Computed values

## inverse perovskite InLa3N
r²SCAN+rVV10 results
formation enthalpy: -1.1 eV per atom

## GaAl3Au2Rh4Mn2Ti4 (Fmm2, orthorhombic), -3% [010] uniaxial strain
DFT-HSE06 results
calculated bandgap energy: 0.0 eV

## CuSb2Xe4F20 (I-4, tetragonal)
r²SCAN+rVV10 results
average frequency weighted by the Cu partial VDOS: 212 cm⁻¹
average frequency weighted by the Sb partial VDOS: 241 cm⁻¹
average frequency weighted by the Xe partial VDOS: 110 cm⁻¹
average frequency weighted by the F partial VDOS: 293 cm⁻¹

## CuMo3O10·H2O (Pnma, orthorhombic)
DFT-r2SCAN results
energy offset ΔE to the next same-spin valence band: 0.00 eV

## SnRuMg (Fdd2, orthorhombic)
DFT-r2SCAN results
unsigned quadrupole coupling constant (QCC) of Ru: 53.0 MHz
highest pure quadrupole resonance frequency of ruthenium: 14.3 MHz
Vzz at the Sn nucleus: -8.33 ×10²¹ V/m²
asymmetry parameter of the electric field gradient at Sn: 0.31

## Fe3Al8 (C2/c)
r²SCAN+DMFT at 600 K with a fixed double counting, paramagnetic results
DMFT bandgap Eg in the PM phase: 0.0 eV
mass enhancement m*/m from DFT+DMFT: 1.24
γ per formula unit (DMFT): 7.3 mJ/(mol K²)
max. local √⟨m_z²⟩ (DMFT): 1.62 μ_B
maximum persistent local moment μ_loc (one Cartesian component, paramagnetic DMFT): 0.15 μ_B

## VGe2 (I4/mmm)
DFT-HSE06 results
cell volume per atom: 14 A^3/atom

## C5H15Cl2NPW (P-1, triclinic)
r²SCAN+rVV10 results
B/G: 2.19
speed of sound (longitudinal): 2.83 km s⁻¹
transverse wave speed cT: 1.51 km s⁻¹
mean sound velocity vm: 1.68 km s⁻¹
ΘD: 228 K
minimum lattice thermal conductivity: 0.67 W/m·K

## ZnTl3Br5 (I4/mcm, tetragonal)
r²SCAN+rVV10 results
E_hull: 0.0 meV per atom
E_coh: 2.79 eV per atom
mass per unit volume: 6.48 g cm⁻³
E_form (SOC): -0.933 eV per atom

## Ni4Ag3YO12 (Im-3, cubic)
DFT-HSE06 results
size of the largest magnetic moment inside any nickel atomic sphere: 1.17 μ_B

## Sc4ON3 (Pm-3m, cubic)
DFT-r2SCAN results
plasma frequency ωp: 4.53 eV
Fermi-surface rms average of vF: 7.28 ×10⁵ m/s
product of electrical resistivity ρ and carrier mean free path λ: 17.6 ×10⁻¹⁶ Ω m²

## AuCaBaN (Cmcm, orthorhombic)
DFT-HSE06 results
calculated SOC-corrected band gap: 0.15 eV

## K3Cd2Cl7 (I4/mmm)
DFT-HSE06 results
calculated Eg (direct): 4.51 eV
calculated SOC-corrected band gap: 3.95 eV

## Zn4OS3 (P-43m, cubic), temperature: 300, carriers: holes, doping: 19
DFT-r2SCAN results
AMSET-calculated p-type mobility at 300 K along the axis with the second-highest mobility: 25 cm²/Vs
relative contribution of polar optical phonons to hole scattering in the pure crystal at 300 K: 85 %
1/τ_POP (holes, pure crystal, 300 K): 62.6 per ps
μh (p = 10¹⁹ cm⁻³, 300 K, AMSET): 20 cm²/Vs
σ (p = 10¹⁹ cm⁻³, 300 K, AMSET): 33 S/cm
AMSET best-axis power factor S²σ at optimal hole doping at 300 K: 29.3 μW/(cm K²)

## NpCa2K2O6 (C2/m, monoclinic)
DFT-r2SCAN results
density of states effective mass for electrons: 10 m_e
Nc at 300 K: 7.9e+20 cm^-3
separation between the lowest conduction band and the next one of the same spin: 0.00 eV
energy of the opposite-spin conduction band minimum above the CBM: 0.09 eV
density of states effective mass of holes: 31 m_e
effective density of states in the valence band at 300 K: 4.4e+21 cm^-3

## LiCs2H3 (Cmcm, orthorhombic)
DFT-r2SCAN results
Cs 5p electron count per atom (filled states): 6.0
band center ε_5p − E_VBM of occupied Cs states: -8.04 eV
H 1s electron count per atom (filled states): 1.6
band center ε_1s − E_VBM of occupied H states: -0.52 eV

## Sr2YbNbO6 (P21/c)
DFT-HSE06 results
calculated bandgap energy: 4.9 eV

## ScMgGa (P63/mmc)
DFT-r2SCAN results
K0: 70 GPa

## CuNH3Cl (I213, cubic)
r²SCAN+rVV10 results
calculated bandgap energy: 2.5 eV

## NiRh2Mg (I-4m2, tetragonal), (100) surface plane, 3.7 Å thick layer
DFT-r2SCAN results
N(E) within ~0.2 eV of EF: 1.469 states/eV per atom

## CuYbSi (P63/mmc, hexagonal)
DFT-r2SCAN results
single-crystal elastic constant C11: 181 GPa
single-crystal elastic constant C12: 63.0 GPa
single-crystal elastic constant C13: 57.3 GPa
single-crystal elastic constant C33: 78.3 GPa
single-crystal elastic constant C44: 53.6 GPa

## AuMnTe4 (P2/m, monoclinic)
r²SCAN with spin–orbit coupling results
orbital magnetic moment of manganese with spins along [3 0 −2]: 0.027 μ_B
orbital magnetic moment of gold with spins along [3 0 −2]: -0.001 μ_B

## MgScY2C (P4/mmm, tetragonal)
DFT-r2SCAN results
K0: 74 GPa

## FeTa5 (P4/mmm, tetragonal)
PET-OMat-S (machine-learned potential) results
Voigt–Reuss–Hill shear modulus: 51.89 GPa
Hill Young's modulus EH: 142.9 GPa
C11: 256.9 GPa
C12: 177.5 GPa
C13: 152.6 GPa
C33: 266.3 GPa